DFT results

Formula & Space group & Method & Result \\
\hline
NpTlKCl$_6$ & P$\bar{3}$1c, #163 & r²SCAN+U & magnetization 0.11 T \\
CrIn$_4$Cl$_7$ & C2/m, #12 & r²SCAN+U+rVV10 & magnetization 0.12 T; spin polarisation at the Fermi level 5 % \\
CsNaPaS3 & P21/m & r²SCAN+rVV10 & magnetization 0.063 T \\
AmRbS$_4$ & P4/nbm, #125 & r²SCAN+rVV10 & magnetization 0.47 T; spin polarisation at the Fermi level 100 % \\
Ti$_2$Gd$_2$O$_7$ & Cmc2$_1$, #36 & r²SCAN & magnetization 0.62 T \\
TaEu$_6$O$_{12}$ & R$\bar{3}$, #148 & r²SCAN & magnetization 1.51 T; spin polarisation at the Fermi level 100 % \\
Pd$_2$LuEu & P4/mmm, #123 & r²SCAN & magnetization 0.96 T; spin polarisation at the Fermi level 28 % \\
Zn$_2$Rh$_4$FeZr & P4/mmm, #123 & r²SCAN & magnetization 0.44 T; spin polarisation at the Fermi level 9 % \\
GaTi$_6$C & R$\bar{3}$, #148 & r²SCAN & magnetization 0.099 T; spin polarisation at the Fermi level 8 % \\
NiCo$_2$Hf & P4/mmm, #123 & r²SCAN & magnetization 0.42 T; spin polarisation at the Fermi level -89 % \\
Pa$_3$LiK$_4$S$_8$ & R$\bar{3}$m, #166 & r²SCAN+rVV10 & magnetization 0.11 T; spin polarisation at the Fermi level 100 % \\
AuBa$_4$ & Cm, #8 & r²SCAN & magnetization 0.019 T; spin polarisation at the Fermi level 32 % \\
Tl3TiCl6 & P21/c & r²SCAN+U+rVV10 & magnetization 0.041 T \\
Sc4Ag3Zn2 & C2/m & r²SCAN & magnetization 0.050 T; spin polarisation at the Fermi level -3 % \\
In$_3$La$_{12}$Ca & P4/mmm, #123 & r²SCAN & magnetization 0.005 T; spin polarisation at the Fermi level 8 % \\
NaTl2TiI6 & P1 & r²SCAN+U+rVV10 & magnetization 0.030 T \\